Simulation summary

According to r²SCAN with spin–orbit coupling, CuPSe (Pnma, #62) (remark: The undoped crystal's own electrons and holes change the coefficient by 10 μV/K or more up to 10²¹ per cm³ at 300 K, up to 10²¹ at 600 K and up to 10²¹ at 900 K, and the second set's often at heavier doping and lower temperature too. Those values, of which some even have their sign reversed, hang on the overlap, and on giving electrons and holes the same relaxation time. r2SCAN can close a real gap) has an undoped c-axis Seebeck coefficient at 300 K of 11 μV K⁻¹, an undoped c-axis Seebeck coefficient at 600 K of 52 μV K⁻¹ and an undoped c-axis Seebeck coefficient at 900 K of 86 μV K⁻¹.